DFT results

## 2Ha-Se₂Ta
optB86b-vdW results
unit-cell volume (Z = 2): 133.4 Å³

## AmFrO₈P₂ (#12)
r2SCAN results
unit-cell volume (Z = 2): 434.9 Å³

## W3Mo3S20 (Pm)
vdW-DF-cx results
unit-cell volume (26 atoms): 567.8 Å³
volume per atom: 21.84 Å³

## ScYZr (#107)
r2SCAN results
unit-cell volume (6 atoms): 160.5 Å³